Computed values

- Sr₆Cu(CN₂)₂N₃ (space group P2₁/c), electrons: HSE06 + spin-orbit coupling 300 K Seebeck coefficient when doped to 1e+18 carriers per cubic centimeter -517 uV/K, 300 K Seebeck coefficient when doped to 1e+19 carriers per cubic centimeter -321 uV/K, 300 K Seebeck coefficient when doped to 1e+20 carriers per cubic centimeter -148 uV/K, 300 K Seebeck coefficient when doped to 1e+21 carriers per cubic centimeter -44 uV/K